[r2SCAN with HSE06 band edges] Zn2GeSiN4 [No. 82], C substitutional on N: transition level above valence band (0/-1) = 1.81 eV, transition level below conduction band (0/-1) = 2.19 eV